Calculated properties

[HSE06 hybrid DFT] N₂TiZn (I4̄2d, no. 122), (102) facet, N2TiZn-terminated, with N2TiZn beneath, from the bulk band edges: conduction band minimum below the vacuum level = 2.5 eV
[HSE06 hybrid DFT] As₂Ca₄S (I4̄2d, no. 122), (100) facet, terminated by a half-occupied layer of Ca, with As beneath, from the bulk band edges: conduction band minimum below the vacuum level = 1.5 eV
[r2SCAN meta-GGA] Ag2Al2Se3S (C2), (001) surface, ending in Ag over Se, from the bulk band edges: conduction band minimum below the vacuum level = 3.9 eV
[GAM] Cd₂Se₅Zn₃ (I4̄m2, no. 119), (100) facet, 8.2 Å slab: conduction band minimum below the vacuum level = 4.0 eV